Simulation summary

Calculations on Cu2MoSe4 (space group P-42m) (at 300 K) with r2SCAN+rVV10 yield a κ_L ∥ a (within one 100 nm grain) of 4.4 W/(m·K), a κ_L along b in a single 100 nm grain of 4.4 W/(m·K) and an intragrain lattice thermal conductivity along c for a grain size of 100 nm of 0.71 W/(m·K).

With PBEsol, we obtain for the (010) surface of HfTa2Sb (space group Cmcm) a surface formation energy of 1.26 J/m².

Calculations on SrCa2Zn3 (space group P4/mmm) with r2SCAN yield a shortest Ca–Zn bond length of 3.15 Å and a shortest Sr–Zn bond length of 3.36 Å.

Calculations on CuPt-ordered GaAs0.5P0.5 with r2SCAN yield a shortest Ga–P bond length of 2.36 Å and a shortest Ga–As bond length of 2.42 Å.

With HSE06+SOC, we obtain for hole carriers in m-lithium zirconium oxide a (PF/τ)_max (300 K) of 20 ×10¹⁰ W/(m K² s), a (PF/τ)_max (600 K) of 45 ×10¹⁰ W/(m K² s) and a (PF/τ)_max (900 K) of 53 ×10¹⁰ W/(m K² s).

Calculations on ordered Ba1.5Ca0.5Ge (space group Ibam) with r2SCAN shifted to the HSE06 gap yield a calculated absorption onset energy minus bandgap of 0.07 eV, a direct absorption edge (α = 10 μm⁻¹) of 1.49 eV, a direct-transition absorption coefficient α(589 nm) of 52 per μm and an ideal solar cell efficiency for a 0.5 μm thick absorber with direct absorption only of 6.1 %.

Calculations on an yttrium substitutional on barium (Y_Ba) in BaPt2S3 (space group P4_12_12) (in the growth regime where the defect forms most readily) with r2SCAN with HSE06 band edges yield a defect formation energy at mid-gap of 1.99 eV.

Calculations on Hf2TiPdN (space group P4/mmm) with r2SCAN yield an electronic DOS at the Fermi energy of 0.41 per eV per atom.

Calculations on Ba2Ga2Al3 (space group C2/m) with r2SCAN yield a number of electrons in occupied 3p states per Al atom of 2.4 and an Al 3p-band center vs. E_F (occupied states) of -2.71 eV.

With r2SCAN, we obtain for ordered SrNi2Sn1.5Ge0.5 (space group P-4m2) a CIELAB lightness L* of 76, a CIELAB a* of 5, a b* value of 11 and a CIELAB chroma of 12.

Calculations on SrZn2Al5 (space group Immm) with r2SCAN yield a CIELAB lightness L* of 86, a CIELAB a* of -2, a b* value of -4 and a CIELAB chroma of 4.

Calculations on CaCuO2 (space group Cmmm) with r2SCAN yield a max. phonon frequency of 600 1/cm, a highest LO phonon frequency at Γ of 594 1/cm, a mean phonon frequency of 297 1/cm, an equivalent Debye temperature for the first phonon frequency moment of 570 K, a largest phonon DOS gap of 0 1/cm and a vibrational zero-point energy of 55.3 meV per atom.

With r2SCAN, we obtain for Sr2Cu3 (space group Cmcm) an electronic DOS at the Fermi energy of 0.47 per eV per atom.

Calculations on Ta3Ru4Cu (space group Pmmm) with HSE06 yield a lowest zone-center optical phonon frequency (negative if imaginary) of 84.50 1/cm.

Calculations on ordered Cd0.6Mg0.4Se0.6Te0.4 (space group R3m) (pressurized to 4 GPa) with SOGGA yield an average DOS within approximately ±0.2 eV of the Fermi level of 0.150 states/eV per atom.

Calculations on Ni6Be5B (space group Cmmm) with r2SCAN yield a reflectance at 450 nm of 50 %, a reflectance at 550 nm of 55 %, a reflectance at 633 nm of 55 % and a reflectance at 650 nm of 55 %.

Calculations on SmBiMn2Si2O10 (space group C2) with r2SCAN yield a maximal altermagnetic spin-splitting energy of 0.31 eV, an average altermagnetic spin splitting of 0.060 eV and an energy of the lowest non-altermagnetic order relative to the lowest altermagnetic order of 0.4 meV per magnetic atom.

With r2SCAN, we obtain for calcium metatantalate (space group Pnma) a u_rms(Ca) along a at 298 K of 0.089 Å, a √⟨u_b²⟩ of Ca at 298 K of 0.077 Å, a √⟨u_c²⟩ of Ca at 298 K of 0.073 Å, a u_rms(Ta) along a at 298 K of 0.057 Å, a √⟨u_b²⟩ of Ta at 298 K of 0.060 Å and a √⟨u_c²⟩ of Ta at 298 K of 0.060 Å.

With r2SCAN, we obtain for TbMoN3 (space group I4_1) a density of 7.30 g/cm³ and a ΔE vs. competing phases of 36 meV per atom.

Calculations on V5S4 (space group I4/m) with r2SCAN yield a formation enthalpy of -1.08 eV atom⁻¹.

With HSE06, we obtain for the K2NiF4-type distrontium stannate(110) surface (space group I4/mmm) (outermost layer half a plane of O, subsurface Sr2SnO2, from the bulk band edges) a surface ionization potential of 6.92 eV.

Calculations on Ti2Ga (space group P63/mmc) with r2SCAN yield a magnetic moment of 0.25 μB/atom.

Calculations on K4GaBr5 (space group I4) with PET-OMat-S (machine-learned potential) yield a lowest zone-center optical phonon frequency (negative if imaginary) of 40.07 1/cm.

With r2SCAN, we obtain for cuprite (red copper oxide) (-1.5% axial strain in the [110] direction) a lowest zone-center optical phonon frequency (negative if imaginary) of 70.20 1/cm.

Calculations on RbCuSb2Cl8 (space group P-1) with r2SCAN+rVV10 yield a V_zz at the Rb nucleus of -2.47 ×10²¹ V/m², a quadrupole asymmetry parameter for rubidium of 0.82, an unsigned quadrupole coupling constant (QCC) of Rb of 7.96 MHz, a highest ν_NQR(Rb) of 4.40 MHz, a V_zz at the Cu nucleus of -8.72 ×10²¹ V/m² and a quadrupole asymmetry parameter for copper of 0.33.

Calculations on ordered Hg0.5Cd0.5S (space group Pna2_1) with r2SCAN+rVV10 yield a Pugh's ratio B/G of 4.29, a longitudinal sound velocity v_L of 3.63 km s⁻¹, a shear sound velocity of 1.53 km s⁻¹, a mean sound speed of 1.73 km s⁻¹, a θ_D of 175 K and an amorphous limit of the lattice thermal conductivity of 0.43 W/(m·K).

With r2SCAN, we obtain for BaAl4Sb2O12 (space group I4/m) (temperature: 600 K) a κ_lat (a axis) of 3.8 W/(m·K), a κ_ph ∥ b of 3.8 W/(m·K) and a c-axis lattice thermal conductivity of 4.8 W/(m·K).

Calculations on YBO3 (space group Cmcm) (at 600 K) with r2SCAN yield a κ_lat (a axis) of 3.4 W/(m·K), a κ_ph ∥ b of 3.7 W/(m·K) and a c-axis lattice thermal conductivity of 5.2 W/(m·K).

Calculations on α-sodium orthophosphate with r2SCAN yield a m_e* (DOS) of 0.52 m_0, a N_c at 300 K of 9.3e+18 cm^-3, an energy distance from the lowest conduction band to the next of 1.12 eV, a valence-band hole effective mass of 29 m_0, a m*_DOS,h of 24 m_0 and a valence band effective density of states N_v at 300 K of 3e+21 cm^-3.

With r2SCAN, we obtain for AlSiP (space group P3m1) (-1.5% axial strain in the [0001] direction) a ΔE vs. the undeformed cell of 2.541 meV per atom and a uniaxial tensile stress (negative in compression) of -2.637 GPa.

With r2SCAN+rVV10, we obtain for a film of LaZn5(0001) (P6/mmm) on SiO2(10-10) (P3_221) a shortest interfacial contact distance of 2.06 Å.

With HSE06, we obtain for La4Al6O15 (space group C2/c) a formation enthalpy of -3.29 eV atom⁻¹.